Crystal  Space group  Case  expt.  Method  Remark  Result
Ba2PI  R-3m  -  -  DFT-PBEsol  -  directionally averaged hole effective mass (harmonic mean) 1.230 mₑ; Voigt–Reuss–Hill shear modulus 15.28 GPa; Young's modulus (Voigt–Reuss–Hill average) 38.92 GPa; stiffness matrix element C11 51.83 GPa; stiffness matrix element C12 16.74 GPa
B3InN4  P-43m, no. 215  +1.5% biaxial (001) strain at constant perpendicular cell length  -  PBEsol+D3  -  directionally averaged hole effective mass (harmonic mean) 0.982 mₑ
alpha-boron  -  -  B (β-rhombohedral, R-3m): hole mass = 1.8 m_e  DFT (LDA)  -  directionally averaged hole effective mass (harmonic mean) 0.288 mₑ
beta-silicon carbide  -  under uniaxial strain of -1% in the [001] direction  unstrained SiC (3C, F-43m): hole mass = 0.45 m_e  TPSS  -  directionally averaged hole effective mass (harmonic mean) 0.505 mₑ
Al2GaN3  Immm, no. 71  -  -  DFT-r2SCAN  -  directionally averaged hole effective mass (harmonic mean) 0.718 mₑ
AlInP2  P3m1, no. 156  -  -  SCAN  -  directionally averaged hole effective mass (harmonic mean) 0.329 mₑ
lithium thiogallate  P-3m1, no. 164  -  -  PBE+D3(BJ)  -  directionally averaged hole effective mass (harmonic mean) 0.524 mₑ
GeSi3  P3m1, no. 156  uniaxial strain ∥ [0001]: -1.5%, transverse dimensions constant  -  SCAN  -  directionally averaged hole effective mass (harmonic mean) 0.219 mₑ; total energy per atom referenced to zero strain 3.311 meV per atom; uniaxial tensile stress (negative in compression) -3.381 GPa
zinc-blende GaP  F-43m  +1% biaxial strain in the (001) plane  unstrained GaP (F-43m): hole mass = 0.5 m_e (298 K)  DFT (LDA)  -  directionally averaged hole effective mass (harmonic mean) 0.189 mₑ; total energy per atom referenced to zero strain 1.782 meV per atom; direction-averaged in-plane stress σip (positive for tension) 1.419 GPa
zinc silicon nitride  R-3m, no. 166  (0001) plane strained biaxially by +1.6%  -  DFT-PBEsol  doubtful  directionally averaged hole effective mass (harmonic mean) 0.675 mₑ
AlInN4Sc2  C2/m, no. 12  under uniaxial strain of +2.4% in the [100] direction  -  DFT-PBE  doubtful: the k-points may have missed a band edge, or a crossing of bands  directionally averaged hole effective mass (harmonic mean) 0.635 mₑ
MnP2S6V  C2, no. 5  -  -  DFT-PBE  doubtful  directionally averaged hole effective mass (harmonic mean) 2.690 mₑ